Compound	Space group	System	Theory	Remark	Result
BaVS₃	Cc	temp. 300 K	DFT (r2SCAN)	-	median group velocity of heat-carrying phonons along the direction of highest thermal conductivity 1.5 km/s; median lifetime of phonons carrying heat along the best-conducting direction 2.1 ps
In₆WO₁₂	R3̄	(0001) surface	r2SCAN+rVV10	-	surface semi-local DFT electron affinity (EA) 4.62 eV; surface semilocal ionization energy 7.37 eV
Mg₄AuSn₃	P4/mmm	-	DFT (r2SCAN)	-	gold 5d occupation number per atom 9.8; occupied Au 5d band centre relative to E_F -5.06 eV; tin 5s occupation number per atom 1.7; occupied Sn 5s band centre relative to E_F -7.19 eV; tin 5p occupation number per atom 3.3; occupied Sn 5p band centre relative to E_F -3.10 eV
iridium(111) (Fm3̄m)/BaMg₂Sb₂(101̄1) (P3̄m1) interface, fit 2	-	-	r2SCAN+rVV10	this method failed a lab check: work of separation	ideal work of separation 1.83 J m-2
YGa2 on β-Ga2O3(100)	-	-	r2SCAN with HSE06 band edges	this method failed its lab check	n-type Schottky barrier height -0.12 eV; p-type Schottky barrier height 4.30 eV
Co2Pt2Cu3	C2/m	-	optPBE-vdW	doubtful: it includes the strain energy of another functional's geometry	enthalpy of formation 0.02 eV/atom
a-(SiO₂)₀.₆₂₆(ZrO₂)₀.₂₅₇(B₂O₃)₀.₁₁₇	-	-	r2SCAN+rVV10	a learned potential made the glass	specific heat capacity in the harmonic approximation at 100 K 0.246 J/g·K; specific heat capacity in the harmonic approximation at 150 K 0.372 J/g·K; specific heat capacity in the harmonic approximation at 200 K 0.478 J/g·K; specific heat capacity in the harmonic approximation at 250 K 0.565 J/g·K; specific heat capacity in the harmonic approximation at room temperature 0.638 J/g·K; specific heat capacity in the harmonic approximation at 400 K 0.749 J/g·K
high-pressure clinoenstatite (MgSiO3)	C2/c	electrons	r2SCAN + spin-orbit coupling	-	peak thermoelectric power factor per relaxation time at room temperature 2.7 ×10¹⁰ W/(m K² s); peak thermoelectric power factor per relaxation time at 600 K 7.5 ×10¹⁰ W/(m K² s); peak thermoelectric power factor per relaxation time at 900 K 14 ×10¹⁰ W/(m K² s)